## KLiSe₃U (#63)
r2SCAN+rVV10 results
spin polarisation of current: 100 %

## Ce₃LiNa₄O₈ (#166)
r2SCAN+U results
spin polarisation of current: 100 %

## Cu₂FeO₂₄P₆Ti₃ (#1)
r2SCAN+U results
spin polarisation of current: 100 %

## CuNiPd₆ (#123)
r2SCAN results
spin polarisation of current: 31 %

## K2UPuS4 (P2/m)
r2SCAN+rVV10 results
spin polarisation of current: 100 %

## CeCsFeSe₃ (#63)
r2SCAN+rVV10 results
spin polarisation of current: -100 %

## BaNp2S4 (Cmcm)
r2SCAN+rVV10 results
spin polarisation of current: 100 %

## K₃Np₃PbS₈ (#166)
r2SCAN+rVV10 results
spin polarisation of current: 100 %

## Ce₃PuRb₃S₈ (#166)
r2SCAN+rVV10 results
spin polarisation of current: 100 %

## Na₂Po₆U₃ (#12)
r2SCAN+rVV10 results
spin polarisation of current: 100 %